MgHfBi (space group I4/mmm) / r²SCAN / root-mean-square Fermi velocity 6.73 10⁵ m/s / ratio of the middle to the lowest plasma frequency 4.7
ScPdSn (space group Pnma) / PBE / density 7.43 g/cm³ / cohesive energy 4.48 eV/atom / states at Fermi level 0.51 per eV per atom